Simulation summary

With r2SCAN, we obtain for cerium protactinium nitride (CePaN₂) [R3̄m] a total spin moment per formula unit of 0.00 μB.
With AM05, we obtain for calcium cobalt nickel antimonide (CaCoNiSb₂) [I4̄m2] (remark: another spin order may be lower) a magnetic moment of 0.62 μB per formula unit.
With r2SCAN, we obtain for Sc3Ni3GaSi2 [P-62m] a magnetic moment of 0.00 μB per formula unit.
With vdW-DF-cx, we obtain for gold aluminum sulfide (AuAlS₂) [R3̄m] a net moment per formula unit of 0.00 μB.
Calculations on potassium aluminum niobium oxide (K₃AlNb₂O₈) [P3̄m1] with r2SCAN yield a total magnetic moment of 0.00 μB per formula unit.
Calculations on titanium niobium sulfide (TiNb₃S₈) [R3m] with r2SCAN+D3(BJ) (remark: another spin order may be lower) yield a total magnetic moment of 3.00 μB per formula unit.
With r2SCAN+rVV10, we obtain for Ta₂NiO₄Se₂ [Pm] a total spin moment of 0.11 μB per formula unit.
With PBE+U, we obtain for magnesium scandium vanadium oxide (MgScV₃O₈) [Cc] (remark: another spin order may be lower) a magnetic moment of 4.00 μB per formula unit.
With HSE06, we obtain for Ba₄La₂Ti₃Nb₂O₁₈ [R3̄m] a magnetic moment per formula unit of 0.00 μB.
Calculations on the Pu-Tl compound PuTl₃ [Pm3̄m] with r2SCAN+SOC yield a magnetic moment of 0.00 μB/formula unit.
Calculations on GeMo₂O₅ [C2/c] with r2SCAN+U yield a total spin moment per formula unit of 0.00 μB.
Calculations on lithium barium manganese oxide (LiBaMnO₃) [Cmcm] with r2SCAN+U yield a total spin moment of 0.00 μB per formula unit.
Calculations on Pb₂CoO₂Cl₂ [I4/mmm] with rev-vdW-DF2 (remark: another spin order may be lower) yield a magnetic moment per formula unit of 2.28 μB.
Calculations on K3LiGeO4 [C2] with r2SCAN yield a magnetic moment of 0.00 μB/formula unit.
Calculations on CaSO4·2H2O [C2/c] with r2SCAN yield a magnetic moment per formula unit of 0.00 μB.
Calculations on ThCdAsN [R3̄m] with HSE06+D3 yield a total magnetic moment of 0.00 μB per formula unit.
Calculations on Co3Mn3S8 [R-3m] with r2SCAN yield a magnetic moment per formula unit of 3.94 μB.
With HSE06, we obtain for BaKNiF6 [P312] (remark: another spin order may be lower) a net moment per formula unit of 1.00 μB.
With PBE, we obtain for strontium arsenide (Sr₃As₂) [P3̄m1] a net magnetic moment of 0.00 μB/formula unit.
With r2SCAN, we obtain for VSiP [P4/nmm] a total magnetic moment of 0.00 μB/formula unit.
With HSE06, we obtain for lithium iron oxide (LiFeO₂) [P6₃mc] a net moment per formula unit of 0.00 μB.
Calculations on CeHCl₂ [P6₃/mmc] with r2SCAN+rVV10 (remark: the magnetic order is undecided) yield a total magnetic moment per formula unit of 0.00 μB.
Calculations on CrTc2C2 [P63/mmc] with r2SCAN yield a total spin moment of 0.00 μB per formula unit.
With r2SCAN, we obtain for CoFe2O2F4 [P42/mnm] (remark: the magnetic order is undecided) a net magnetic moment of 0.00 μB per formula unit.